Q: What does GW (G0W0@r²SCAN) give for Mn2FeNbO6 [R3, no. 146]?
A: The calculated band gap is 2.20 eV.

Task: estimate the r2SCAN result for Ca2PdSn2 [C2/m, no. 12].
Answer: calculated band gap with spin-orbit coupling 0.00 eV